Calculated properties

compound & space group & theory & remark & result \\
\hline
triclinic Ba$_{2}$BiO$_{4}$ & P1, triclinic & r2SCAN + SOC & The undoped crystal's own electrons and holes change the coefficient by 10 μV/K or more up to 10¹⁹ per cm³ at 300 K, up to 10²⁰ at 600 K and up to 10²⁰ at 900 K, and the second set's often at heavier doping and lower temperature too. Those values, of which some even have their sign reversed, hang on the gap, and on giving electrons and holes the same relaxation time. r2SCAN usually makes a gap too narrow. HSE06 gives these bands a gap of 0.59 eV & undoped Seebeck coefficient (300 K) -169 μV/K; undoped Seebeck coefficient (600 K) -112 μV/K; undoped Seebeck coefficient (900 K) -97 μV/K \\
triclinic selenium monosulfide (SeS) & P1, triclinic & r2SCAN + SOC & - & undoped Seebeck coefficient (900 K) 217 μV/K \\
cubic RhPSe & P2$_{1}$3, cubic & HSE06 + SOC & - & undoped Seebeck coefficient (900 K) 604 μV/K \\
monoclinic ZnSnAsP & Cc, monoclinic & r2SCAN + SOC & The undoped crystal's own electrons and holes change the coefficient by 10 μV/K or more up to 10¹⁸ per cm³ at 900 K, and the second set's often at heavier doping and lower temperature too. Those values hang on the gap, and on giving electrons and holes the same relaxation time. r2SCAN usually makes a gap too narrow. HSE06 gives these bands a gap of 1.14 eV & undoped Seebeck coefficient (600 K) -408 μV/K; undoped Seebeck coefficient (900 K) -262 μV/K \\
AuSn2As3 & Cc & HSE06 + SOC & - & undoped Seebeck coefficient (300 K) -12 μV/K; undoped Seebeck coefficient (600 K) -35 μV/K; undoped Seebeck coefficient (900 K) -47 μV/K \\
LaZnPO & P4/nmm & r2SCAN + SOC & The undoped crystal's own electrons and holes change the coefficient by 10 μV/K or more up to 10¹⁸ per cm³ at 900 K, and the second set's often at heavier doping and lower temperature too. Those values hang on the gap, and on giving electrons and holes the same relaxation time. r2SCAN usually makes a gap too narrow. HSE06 gives these bands a gap of 1.40 eV & undoped Seebeck coefficient (a, 600 K) -291 μV/K; undoped Seebeck coefficient (a, 900 K) -196 μV/K; undoped Seebeck coefficient (c, 600 K) -381 μV/K; undoped Seebeck coefficient (c, 900 K) -263 μV/K \\
cubic Yb$_{3}$PbO & Pm$\bar{3}$m, cubic & r2SCAN + SOC & The undoped crystal's own electrons and holes change the coefficient by 10 μV/K or more up to 10²¹ per cm³ at 300 K, up to 10²¹ at 600 K and up to 10²¹ at 900 K, and the second set's often at heavier doping and lower temperature too. Those values, of which some even have their sign reversed, hang on the overlap, and on giving electrons and holes the same relaxation time. r2SCAN can close a real gap; The holes are so heavy that they may hop rather than move in bands, which the calculation assumes & undoped Seebeck coefficient (300 K) -65 μV/K; undoped Seebeck coefficient (600 K) -82 μV/K; undoped Seebeck coefficient (900 K) -98 μV/K \\
monoclinic AgBSe$_{2}$ & C2/c, monoclinic & HSE06 + SOC & - & undoped Seebeck coefficient (best conducting, 900 K) 231 μV/K; undoped Seebeck coefficient (second, 900 K) 130 μV/K; undoped Seebeck coefficient (third, 900 K) -288 μV/K \\
tetragonal HoAgTe$_{2}$ & P$\bar{4}$2$_{1}$m, tetragonal & HSE & - & undoped Seebeck coefficient (a, 900 K) 324 μV/K; undoped Seebeck coefficient (c, 900 K) -221 μV/K \\
monoclinic CdSnAsP & Cc, monoclinic & HSE06 + SOC & - & undoped Seebeck coefficient (600 K) -455 μV/K; undoped Seebeck coefficient (900 K) -292 μV/K \\
BaAg2SiTe2Se2 & C2 & HSE06 + SOC & - & undoped Seebeck coefficient (best conducting, 600 K) 263 μV/K; undoped Seebeck coefficient (best conducting, 900 K) 184 μV/K; undoped Seebeck coefficient (second, 600 K) -213 μV/K; undoped Seebeck coefficient (second, 900 K) -147 μV/K; undoped Seebeck coefficient (third, 600 K) 117 μV/K; undoped Seebeck coefficient (third, 900 K) 95 μV/K \\
tetragonal LaBiO$_{4}$ & I4$_{1}$/a, tetragonal & r2SCAN + SOC & - & undoped Seebeck coefficient (a, 900 K) -838 μV/K; undoped Seebeck coefficient (c, 900 K) -739 μV/K \\
monoclinic IrSbAs & P2$_{1}$/c, monoclinic & r2SCAN + SOC & The undoped crystal's own electrons and holes change the coefficient by 10 μV/K or more up to 10¹⁸ per cm³ at 900 K, and the second set's often at heavier doping and lower temperature too. Those values hang on the gap, and on giving electrons and holes the same relaxation time. r2SCAN usually makes a gap too narrow. HSE06 gives these bands a gap of 1.22 eV & undoped Seebeck coefficient (600 K) 253 μV/K; undoped Seebeck coefficient (900 K) 184 μV/K \\
monoclinic Au$_{3}$SnP$_{7}$ & P2$_{1}$/m, monoclinic & HSE06 + SOC & - & undoped Seebeck coefficient (best conducting, 300 K) 229 μV/K; undoped Seebeck coefficient (best conducting, 600 K) 173 μV/K; undoped Seebeck coefficient (best conducting, 900 K) 150 μV/K; undoped Seebeck coefficient (second, 300 K) -762 μV/K; undoped Seebeck coefficient (second, 600 K) -482 μV/K; undoped Seebeck coefficient (second, 900 K) -368 μV/K \\
Sr4BiNTe & I4mm & r2SCAN + SOC & The undoped crystal's own electrons and holes change the coefficient by 10 μV/K or more up to 10¹⁸ per cm³ at 900 K, and the second set's often at heavier doping and lower temperature too. Those values hang on the gap, and on giving electrons and holes the same relaxation time. r2SCAN usually makes a gap too narrow. HSE06 gives these bands a gap of 0.94 eV & undoped Seebeck coefficient (a, 600 K) -213 μV/K; undoped Seebeck coefficient (a, 900 K) -168 μV/K; undoped Seebeck coefficient (c, 900 K) 1 μV/K \\
orthorhombic CaSn$_{4}$Se$_{5}$ & Immm, orthorhombic & HSE06 + SOC & - & undoped Seebeck coefficient (a, 300 K) 180 μV/K; undoped Seebeck coefficient (a, 600 K) 79 μV/K; undoped Seebeck coefficient (a, 900 K) 49 μV/K; undoped Seebeck coefficient (b, 300 K) 93 μV/K; undoped Seebeck coefficient (b, 600 K) 71 μV/K; undoped Seebeck coefficient (b, 900 K) 67 μV/K \\